DFT results

* MnRb₂SiSe₄ (space group Fddd, orthorhombic): r2SCAN+rVV10 total magnetic moment 0.00 μB per formula unit
* ZnCuBa₂O₄ (space group P4/mmm, tetragonal): r2SCAN+U total magnetic moment 0.00 μB per formula unit
* Y2TaS5 (space group P-1): r2SCAN+rVV10 total magnetic moment 0.00 μB per formula unit
* Zn₂Zr₃O (space group P4₁32, cubic): r²SCAN (remark: the magnetic order is undecided) total magnetic moment 0.63 μB per formula unit
* HfLi₂N₂ (space group P3̄m1, trigonal): HSE total magnetic moment 0.00 μB per formula unit
* BaCu3O4 (space group Cmmm): r2SCAN+rVV10 (remark: other calculations of this phase find no net moment) total magnetic moment 1.00 μB per formula unit
* Fe₃W (space group Pm3̄m, cubic): r²SCAN (remark: another spin order may be lower) total magnetic moment 3.92 μB per formula unit
* Mn₃K₂Rb₂O₆ (space group C2/m, monoclinic): r²SCAN (remark: another spin order may be lower) total magnetic moment 11.00 μB per formula unit
* VHfS₄ (space group P2/m, monoclinic): PBE+D3(BJ) total magnetic moment 1.02 μB per formula unit
* Ti15S16 (space group Cm): r²SCAN (remark: the magnetic order is undecided) total magnetic moment 0.00 μB per formula unit
* AgCsF₂ (space group P3₁21, trigonal): r²SCAN total magnetic moment 0.00 μB per formula unit
* Na4TeO5 (space group I4): r²SCAN total magnetic moment 0.00 μB per formula unit
* IrCuO4 (space group Cmmm): r2SCAN-L (remark: other calculations of this phase find no net moment) total magnetic moment 1.15 μB per formula unit
* In₃TlS₅ (space group P2₁/m, monoclinic): r²SCAN total magnetic moment 0.00 μB per formula unit
* VSe (space group P6₃/mmc, hexagonal): GGA-PBEsol (remark: not the ground state) total magnetic moment 2.04 μB per formula unit
* CaNiIn5 (space group P4/mmm): r²SCAN total magnetic moment 0.00 μB per formula unit
* Bi₂SmLi₃ (space group P3̄m1, trigonal): v2-sregTM (remark: other calculations of this phase find no net moment) total magnetic moment 5.38 μB per formula unit
* FeMo2 (space group P-3m1): GGA-PBEsol (remark: another spin order may be lower) total magnetic moment 2.45 μB per formula unit
* MnNiP2S6 (space group C2): HSE (remark: another spin order may be lower) total magnetic moment 3.0 μB per formula unit
* LuFrSiS₄ (space group P2₁2₁2₁, orthorhombic): HSEsol total magnetic moment 0.00 μB per formula unit
* U₂BaPo₆ (space group Immm, orthorhombic): GGA-PBE total magnetic moment 0.00 μB per formula unit
* Cr₃W₃C₂N₄ (space group P3m1, trigonal): HSE (remark: another spin order may be lower) total magnetic moment 7.43 μB per formula unit
* SnAlCuSe₄ (space group I4̄, tetragonal): r2SCAN+rVV10 total magnetic moment 0.00 μB per formula unit
* V₂PbNaF₉ (space group C2/c, monoclinic): r²SCAN (remark: another spin order may be lower) total magnetic moment 4.00 μB per formula unit